Simulation summary

r²SCAN+rVV10 gives MgTe (R3m) (at 300 K) a lattice thermal conductivity of 12 W m-1 K-1, a κL (isotopically pure) of 12 W m-1 K-1, a lattice contribution to the thermal conductivity with 100 nm grains of 5.2 W m-1 K-1, a phonon thermal diffusivity of 9.9 mm²/s, a CV/V of 1.16 MJ/(m³ K) and an anharmonic linewidth/frequency (heat-capacity-weighted, %) of 0.89.